First-principles data

C15 TaCo₂; r2SCAN; maximum phonon wavenumber 380 1/cm; first moment of the normalized phonon density of states 190 1/cm; equivalent Debye temperature for the first phonon frequency moment 364 K; largest phonon DOS gap 0 1/cm; zero-point energy (ZPE) 35.3 meV per atom; heat capacity per unit mass at constant volume and 298 K 0.231 J/g·K
amorphous Sb27Ge21As14S38; r2SCAN (remark: a learned potential made the glass); εs 20.747
triclinic C₁₃H₁₄N₂O₂ (P1̄); r2SCAN+rVV10 shifted to the HSE06 gap; static index of refraction (electronic only) 1.71; ε∞ 2.93; 589 nm refractive index 1.75; long-wavelength birefringence 0.194; birefringence value (Δn) at λ = 589 nm 0.217; constringence 26
tetragonal HfTiN₂O (I4mm); PBEsol; mean atomic volume 15 Å³ per atom
tetragonal CsK₂TeF (P4/mmm); r2SCAN+rVV10; absolute value of eQV_zz/h at the potassium nucleus 2.49 MHz; highest ν_NQR(K) 1.24 MHz; Te-site Vzz 11.5 ×10²¹ V/m²; Te-site field-gradient asymmetry parameter 0.00; F-site Vzz -2.52 ×10²¹ V/m²; F-site field-gradient asymmetry parameter 0.00
monoclinic AcAg₂F₆ (C2/m); r2SCAN; mean atomic volume 16 Å³ per atom
amorphous As29Ge10In9Se52; r2SCAN+rVV10 (remark: a learned potential made the glass); high-frequency dielectric constant ε∞ 8.86; ε(0) 15.7
tetragonal TaNi₆Cd (P4/mmm); r2SCAN; length of lattice vector a 3.666 Å; length of lattice vector c 7.299 Å; density 10.93 g cm⁻³; average nearest-neighbor distance ⟨dNN⟩ 2.552 Å; shortest Ni–X distance (X in the first shell) 2.539 Å; largest Ni–ligand distance in the first coordination shell 2.635 Å
CsCl-type LiAg (Pm3̄m), holes; HSE06 + spin-orbit coupling; Seebeck coefficient at 600 K and a carrier concentration of 1e+18 cm⁻³ -5 μV/K; Seebeck coefficient at 600 K and a carrier concentration of 1e+19 cm⁻³ -5 μV/K; Seebeck coefficient at 600 K and a carrier concentration of 1e+20 cm⁻³ -5 μV/K; Seebeck coefficient at 600 K and a carrier concentration of 1e+21 cm⁻³ -5 μV/K
monoclinic La₈Ru₂Zn (C2/m); r2SCAN; nearest-neighbour La–Ru distance 2.60 Å; nearest-neighbour Ru–Zn distance 2.64 Å
AuAsAt (P-1); r2SCAN+rVV10; mh* (DOS) 0.97 m0; Nv at 300 K 2.4e+19 per cm³; energy offset between the first and second valence bands 0.65 eV
cubic Lu₃FeSb (Pm3̄m); OFR2; enthalpy of formation -0.2 eV/atom